- potassium telluride KTe₆ [C2/c]: r2SCAN+rVV10 E above hull 7 meV atom⁻¹, E_coh 2.58 eV per atom, DOS at the Fermi level 0.13 per eV per atom, unenhanced Sommerfeld coefficient γ 2.17 mJ/(mol K²), ρ 5.51 g/cm3, formation energy per atom including spin-orbit coupling -0.302 eV per atom
- AgCu₂GeF₈ [P1̄]: r2SCAN E above hull 80 meV atom⁻¹, E_coh 3.74 eV per atom, DOS at the Fermi level 0.38 per eV per atom, unenhanced Sommerfeld coefficient γ 10.7 mJ/(mol K²), ρ 4.93 g/cm3
- Cu2Au2Ga [Cmc21]: r2SCAN E above hull 65 meV atom⁻¹, E_coh 3.54 eV per atom, DOS at the Fermi level 0.28 per eV per atom, unenhanced Sommerfeld coefficient γ 3.25 mJ/(mol K²), ρ 13.19 g/cm3, formation energy per atom including spin-orbit coupling -0.060 eV per atom
- MnCuAu₄ intermetallic [P4/mmm]: r2SCAN E above hull 29 meV atom⁻¹, E_coh 3.62 eV per atom, DOS at the Fermi level 0.30 per eV per atom, unenhanced Sommerfeld coefficient γ 4.32 mJ/(mol K²), ρ 15.45 g/cm3, formation energy per atom including spin-orbit coupling -0.156 eV per atom